Computed values

crystal; space group; system; theory; lowest ω_opt(Γ) (< 0 if imaginary) [cm^-1]
cubic CHf₃N₃Zr; Pm3̄m; -0.8% biaxial strain in the (110) plane; PET-OMat-S (machine-learned potential); 147.7
trigonal Al₂LuSi₂; P3̄m1; +1.6% biaxial strain in the (0001) plane; HSE06 hybrid DFT; 148.8
hexagonal BaOTeZn; P6₃mc; -; MACE-MPA-0+D3(BJ) (machine-learned potential); 43.26
cinnabar-type CdTe; -; +1% uniaxial strain along [1-100]; r2SCAN meta-GGA; 18.14